DFT results

La₃Ni₃Ir intermetallic in Cmcm, orthorhombic was studied in DFT-r2SCAN, where its formation energy equals -0.40 eV/atom.

OsCuC5N6O in I4mm was studied in DFT-PBEsol, where its formation energy equals 0.30 eV/atom.